## TaNb4P5 in P-6m2
PET-OMat-S (machine-learned potential) results
conventional cell volume: 161.5 Å³
number of formula units Z: 1

## MgSnS3 in R-3
r²SCAN+rVV10 results
conventional cell volume (hexagonal axes): 626.1 Å³
number of formula units Z: 6